Computed values

Calculations on Sc2HfN3 (Immm) with HSE12s yield a unit cell volume of 135.5 Å³ and a number of formula units Z of 2.

With MACE-MPA-0 (machine-learned potential), we obtain for NBT (C2/m, no. 12) a unit cell volume of 318.8 Å³ and a number of atoms in the cell of 20.

With SevenNet-l3i5 (machine-learned potential), we obtain for BaSrHf2O6 (Imm2, no. 44) a unit cell volume of 288.1 Å³ and a number of formula units Z of 2.

With PBEsol, we obtain for RuCoCu4Au3 (Imm2, no. 44) a volume of the conventional unit cell of 245.1 Å³, a number of atoms in the cell of 18 and a volume per atom of 13.62 Å³.

With HSE06+D3, we obtain for LaRh (Cmcm, no. 63) a unit cell volume (8 atoms) of 175.3 Å³.

With r2SCAN+SOC, we obtain for Zn3CdBi2P2N8 (P1) a cell volume (16 atoms) of 205.5 Å³.

Calculations on Ba2NiCuAs2 (P-6m2, no. 187) with r2SCAN+rVV10 yield a cell volume V (6 atoms) of 144.8 Å³.

Calculations on CoAuCuIn (F-43m) with LDA yield a cell volume V of 224.8 Å³, a number of atoms in the cell of 16 and a volume per atom of 14.05 Å³.

Calculations on PdSi2 (Fm-3m) with r²SCAN yield a volume of the unit cell (Z = 4) of 191.8 Å³.

With r²SCAN, we obtain for LiPdBe2 (Fm-3m, no. 225) a cell volume (16 atoms) of 171.4 Å³.

With PET-MAD-S 1.6 (machine-learned potential), we obtain for K2HfWF12 (Cmmm, no. 65) a volume of the conventional unit cell (32 atoms) of 558.9 Å³.

With LDA, we obtain for CoPtPdSi3 (P4mm) a unit-cell volume of 75.69 Å³ and a number of atoms in the cell of 6.

Calculations on Sc3Rh2Pt (P4/mmm, no. 123) with r²SCAN yield a unit-cell volume of 101.6 Å³ and a number of formula units Z of 1.

With r²SCAN, we obtain for MgZrIn2 (I4/mmm, no. 139) a volume of the conventional unit cell of 352.3 Å³ and a number of formula units Z of 4.

With r²SCAN, we obtain for thorium dinitride (Immm, no. 71) a unit-cell volume of 88.08 Å³ and a number of formula units Z of 2.

Calculations on beta-arsenic(III) telluride (R-3m, no. 166) with HSE06+D3(BJ) yield a cell volume (hexagonal axes) of 389.8 Å³ and a number of formula units Z of 3.

With PBE+U, we obtain for Eu2Ru5Ge9 (I4/mmm, no. 139) a volume of the conventional unit cell of 546.6 Å³, a number of formula units Z of 2 and a volume per atom of 17.08 Å³.

With r²SCAN, we obtain for RhPdIn2 (Fm-3m, no. 225) a unit-cell volume (16 atoms) of 270.9 Å³ and a volume per atom of 16.93 Å³.

With PBE, we obtain for LaRu3Pb2 (P6/mmm, no. 191) a unit cell volume of 128.9 Å³ and a number of formula units Z of 1.

Calculations on FeCo9Zn2 (P4/mmm) with PET-OMat-S (machine-learned potential) yield a unit cell volume of 136.2 Å³ and a number of formula units Z of 1.

Calculations on Na2TaNbO6 (P4/mmm, no. 123) with PBEsol yield a unit cell volume of 122.9 Å³ and a number of formula units Z of 1.

With PBE, we obtain for W3CrO12 (P4/mmm) a cell volume V of 218.1 Å³, a number of formula units Z of 1 and a volume per atom of 13.63 Å³.

With PET-OMat-S (machine-learned potential), we obtain for Na3InCo2O6 (C2/m, no. 12) a cell volume (24 atoms) of 258.2 Å³ and a volume per atom of 10.76 Å³.

Calculations on Co (Fm-3m) with SevenNet-0 (machine-learned potential) yield a conventional cell volume of 43.70 Å³ and a number of atoms in the cell of 4.

With PBEsol, we obtain for rocksalt scandium mononitride a unit-cell volume of 89.47 Å³ and a number of formula units Z of 4.

Calculations on Sc6GeS5 (C2/m) with r²SCAN yield a cell volume V (Z = 2) of 438.3 Å³ and a volume per atom of 18.26 Å³.

With HSE06, we obtain for AsP7 (P3m1, no. 156) a unit cell volume (8 atoms) of 213.4 Å³ and a volume per atom of 26.67 Å³.

With r²SCAN, we obtain for Mg2Ag (Fd-3m, no. 227) a unit cell volume of 1901 Å³ and a number of atoms in the cell of 96.

With r²SCAN, we obtain for sodium metaborate (R-3c, no. 167) a unit cell volume (hexagonal axes) of 773.3 Å³, a number of atoms in the cell of 72 and a volume per atom of 10.74 Å³.

With PBEsol, we obtain for Sn2C5Si (Pmm2) a cell volume of 100.4 Å³, a number of formula units Z of 1 and a volume per atom of 12.54 Å³.

With PBE, we obtain for CsCl-type AlRu a unit cell volume (2 atoms) of 27.20 Å³ and a volume per atom of 13.60 Å³.

With LDA, we obtain for In2Al2NAs3 (Amm2, no. 38) a cell volume of 337.6 Å³ and a number of atoms in the cell of 16.